r2SCAN with spin–orbit coupling run on hexagonal YNbN2 [P63/mmc, no. 194] (remark: The undoped crystal's own electrons and holes change the coefficient by 10 μV/K or more up to 10¹⁸ per cm³ at 300 K, up to 10¹⁹ at 600 K and up to 10²⁰ at 900 K, and the second set's often at heavier doping and lower temperature too. Those values hang on the gap, and on giving electrons and holes the same relaxation time. r2SCAN usually makes a gap too narrow. HSE06 gives these bands a gap of 0.35 eV) finished: intrinsic a-axis conductivity per unit relaxation time (σa/τ) at T = 300 K = 0.58 ×10¹⁸ per Ω m s, intrinsic a-axis conductivity per unit relaxation time (σa/τ) at T = 600 K = 2.6 ×10¹⁸ per Ω m s, intrinsic a-axis conductivity per unit relaxation time (σa/τ) at T = 900 K = 5.3 ×10¹⁸ per Ω m s, intrinsic σ/τ along c at 300 K = 0.24 ×10¹⁸ per Ω m s, intrinsic σ/τ along c at 600 K = 1.3 ×10¹⁸ per Ω m s, intrinsic σ/τ along c at 900 K = 3.1 ×10¹⁸ per Ω m s
r2SCAN with HSE06 band edges run on orthorhombic W2O3(PO4)2 [Pnma, no. 62], point defect Li_i, in the growth regime where the defect forms most readily (remark: further charges may be stable) finished: formation energy in the +1 charge state with the Fermi level at the valence band maximum = -3.03 eV, formation energy in the 0 charge state with the Fermi level at the valence band maximum = 0.12 eV